Computed values

We ran r²SCAN+rVV10 on CaBi2Se4 (space group R-3m) and found that its vibrational free energy (50 K) is 21 meV/atom, its vibrational free energy (100 K) is 14 meV/atom, its vibrational free energy (200 K) is -13 meV/atom, its vibrational free energy (298 K) is -52 meV/atom, its vibrational free energy (600 K) is -214 meV/atom and its vibrational free energy (1000 K) is -490 meV/atom.
When BaAl$_2$Te$_2$Se$_2$ (space group Cccm, no. 66) is calculated with r²SCAN+rVV10, the vibrational free energy (50 K) is 29 meV/atom, the vibrational free energy (100 K) is 23 meV/atom, the vibrational free energy (200 K) is -1 meV/atom, the vibrational free energy (298 K) is -36 meV/atom, the vibrational free energy (600 K) is -186 meV/atom and the vibrational free energy (1000 K) is -444 meV/atom.
When Zr$_2$CN (space group P4/mmm, no. 123) is calculated with r2SCAN, the vibrational free energy (50 K) is 66 meV/atom, the vibrational free energy (100 K) is 65 meV/atom, the vibrational free energy (200 K) is 57 meV/atom, the vibrational free energy (298 K) is 42 meV/atom, the vibrational free energy (600 K) is -39 meV/atom and the vibrational free energy (1000 K) is -204 meV/atom.
When Gd7CoI12 (space group P1) is calculated with r²SCAN+rVV10, the vibrational free energy (50 K) is 15 meV/atom, the vibrational free energy (100 K) is 6 meV/atom, the vibrational free energy (200 K) is -27 meV/atom, the vibrational free energy (298 K) is -72 meV/atom, the vibrational free energy (600 K) is -255 meV/atom and the vibrational free energy (1000 K) is -557 meV/atom.
We ran r²SCAN+rVV10 on Sr4SiP4 (space group P42/nmc) and found that its vibrational free energy (50 K) is 35 meV/atom, its vibrational free energy (100 K) is 31 meV/atom, its vibrational free energy (200 K) is 13 meV/atom, its vibrational free energy (298 K) is -16 meV/atom, its vibrational free energy (600 K) is -145 meV/atom and its vibrational free energy (1000 K) is -375 meV/atom.
When Al$_2$Se$_2$S (space group C2/m, no. 12) is calculated with r²SCAN+rVV10, the vibrational free energy (50 K) is 41 meV/atom, the vibrational free energy (100 K) is 38 meV/atom, the vibrational free energy (200 K) is 23 meV/atom, the vibrational free energy (298 K) is -3 meV/atom, the vibrational free energy (600 K) is -121 meV/atom and the vibrational free energy (1000 K) is -336 meV/atom.
We ran r²SCAN+U on weberite-type Ag$_2$ZnFeF$_7$ and found that its vibrational free energy (50 K) is 41 meV/atom, its vibrational free energy (100 K) is 37 meV/atom, its vibrational free energy (200 K) is 20 meV/atom, its vibrational free energy (298 K) is -7 meV/atom, its vibrational free energy (600 K) is -131 meV/atom and its vibrational free energy (1000 K) is -353 meV/atom.
When NaMnVO$_4$ (space group Pnma, no. 62) is calculated with r²SCAN+U, the vibrational free energy (50 K) is 65 meV/atom, the vibrational free energy (100 K) is 63 meV/atom, the vibrational free energy (200 K) is 51 meV/atom, the vibrational free energy (298 K) is 33 meV/atom, the vibrational free energy (600 K) is -62 meV/atom and the vibrational free energy (1000 K) is -242 meV/atom.
When Sr$_2$Cu$_2$ZnO$_2$Se$_2$ (space group I4/mmm, no. 139) is calculated with r2SCAN, the vibrational free energy (50 K) is 32 meV/atom, the vibrational free energy (100 K) is 27 meV/atom, the vibrational free energy (200 K) is 6 meV/atom, the vibrational free energy (298 K) is -26 meV/atom, the vibrational free energy (600 K) is -165 meV/atom and the vibrational free energy (1000 K) is -408 meV/atom.
We ran r²SCAN+U on ordered SrW$_{0.5}$Mo$_{0.5}$O$_3$ (space group P2$_1$/c, no. 14) and found that its vibrational free energy (50 K) is 58 meV/atom, its vibrational free energy (100 K) is 56 meV/atom, its vibrational free energy (200 K) is 45 meV/atom, its vibrational free energy (298 K) is 26 meV/atom, its vibrational free energy (600 K) is -71 meV/atom and its vibrational free energy (1000 K) is -256 meV/atom.
We ran r2SCAN on CuScF5 (space group C2/c) and found that its vibrational free energy (50 K) is 52 meV/atom, its vibrational free energy (100 K) is 50 meV/atom, its vibrational free energy (200 K) is 39 meV/atom, its vibrational free energy (298 K) is 18 meV/atom, its vibrational free energy (600 K) is -83 meV/atom and its vibrational free energy (1000 K) is -275 meV/atom.
When NiP$_2$O$_6$ (space group C2/c, no. 15) is calculated with r²SCAN+U, the vibrational free energy (50 K) is 99 meV/atom, the vibrational free energy (100 K) is 98 meV/atom, the vibrational free energy (200 K) is 92 meV/atom, the vibrational free energy (298 K) is 80 meV/atom, the vibrational free energy (600 K) is 13 meV/atom and the vibrational free energy (1000 K) is -126 meV/atom.
We ran r2SCAN on AgPd$_2$(PO$_4$)$_2$ (space group Fddd, no. 70) and found that its vibrational free energy (50 K) is 82 meV/atom, its vibrational free energy (100 K) is 80 meV/atom, its vibrational free energy (200 K) is 71 meV/atom, its vibrational free energy (298 K) is 55 meV/atom, its vibrational free energy (600 K) is -26 meV/atom and its vibrational free energy (1000 K) is -187 meV/atom.
We ran r²SCAN+rVV10 on Cd2SnAs4 (space group Pnma) and found that its vibrational free energy (50 K) is 25 meV/atom, its vibrational free energy (100 K) is 19 meV/atom, its vibrational free energy (200 K) is -6 meV/atom, its vibrational free energy (298 K) is -43 meV/atom, its vibrational free energy (600 K) is -197 meV/atom and its vibrational free energy (1000 K) is -461 meV/atom.
We ran r²SCAN+U on Sr$_2$FeRhO$_6$ (space group R$\bar{3}$, no. 148) and found that its vibrational free energy (50 K) is 56 meV/atom, its vibrational free energy (100 K) is 54 meV/atom, its vibrational free energy (200 K) is 43 meV/atom, its vibrational free energy (298 K) is 24 meV/atom, its vibrational free energy (600 K) is -74 meV/atom and its vibrational free energy (1000 K) is -260 meV/atom.
We ran r2SCAN on CoPt8 (space group I4/mmm) and found that its vibrational free energy (50 K) is 23 meV/atom, its vibrational free energy (100 K) is 18 meV/atom, its vibrational free energy (200 K) is -6 meV/atom, its vibrational free energy (298 K) is -41 meV/atom, its vibrational free energy (600 K) is -192 meV/atom and its vibrational free energy (1000 K) is -453 meV/atom.
When melilite-type Ba$_2$CoSi$_2$O$_7$ is calculated with r²SCAN+U, the vibrational free energy (50 K) is 74 meV/atom, the vibrational free energy (100 K) is 72 meV/atom, the vibrational free energy (200 K) is 62 meV/atom, the vibrational free energy (298 K) is 44 meV/atom, the vibrational free energy (600 K) is -46 meV/atom and the vibrational free energy (1000 K) is -218 meV/atom.
When Ni3GeSe2S2 (space group C2) is calculated with r2SCAN, the vibrational free energy (50 K) is 35 meV/atom, the vibrational free energy (100 K) is 31 meV/atom, the vibrational free energy (200 K) is 13 meV/atom, the vibrational free energy (298 K) is -16 meV/atom, the vibrational free energy (600 K) is -145 meV/atom and the vibrational free energy (1000 K) is -375 meV/atom.
We ran r²SCAN+rVV10 on RbAgThSe$_3$ (space group Cmcm, no. 63) and found that its vibrational free energy (50 K) is 19 meV/atom, its vibrational free energy (100 K) is 12 meV/atom, its vibrational free energy (200 K) is -16 meV/atom, its vibrational free energy (298 K) is -56 meV/atom, its vibrational free energy (600 K) is -224 meV/atom and its vibrational free energy (1000 K) is -506 meV/atom.
We ran r²SCAN+U on CuNi2IrO6 (space group R3) and found that its vibrational free energy (50 K) is 66 meV/atom, its vibrational free energy (100 K) is 65 meV/atom, its vibrational free energy (200 K) is 57 meV/atom, its vibrational free energy (298 K) is 42 meV/atom, its vibrational free energy (600 K) is -40 meV/atom and its vibrational free energy (1000 K) is -205 meV/atom.
When CaNb$_2$O$_6$ (space group C2/m, no. 12) is calculated with r2SCAN, the vibrational free energy (50 K) is 69 meV/atom, the vibrational free energy (100 K) is 67 meV/atom, the vibrational free energy (200 K) is 59 meV/atom, the vibrational free energy (298 K) is 42 meV/atom, the vibrational free energy (600 K) is -43 meV/atom and the vibrational free energy (1000 K) is -212 meV/atom.
When Mg2FeAsO6 (space group R3) is calculated with r²SCAN+U, the vibrational free energy (50 K) is 76 meV/atom, the vibrational free energy (100 K) is 75 meV/atom, the vibrational free energy (200 K) is 70 meV/atom, the vibrational free energy (298 K) is 59 meV/atom, the vibrational free energy (600 K) is -11 meV/atom and the vibrational free energy (1000 K) is -158 meV/atom.
We ran r²SCAN+U on NiInGaF$_6$ (space group P312, no. 149) and found that its vibrational free energy (50 K) is 47 meV/atom, its vibrational free energy (100 K) is 44 meV/atom, its vibrational free energy (200 K) is 28 meV/atom, its vibrational free energy (298 K) is 4 meV/atom, its vibrational free energy (600 K) is -111 meV/atom and its vibrational free energy (1000 K) is -320 meV/atom.
We ran r2SCAN on Sr$_6$MnN$_5$ (space group P6$_3$/mcm, no. 193) and found that its vibrational free energy (50 K) is 44 meV/atom, its vibrational free energy (100 K) is 40 meV/atom, its vibrational free energy (200 K) is 24 meV/atom, its vibrational free energy (298 K) is -1 meV/atom, its vibrational free energy (600 K) is -120 meV/atom and its vibrational free energy (1000 K) is -336 meV/atom.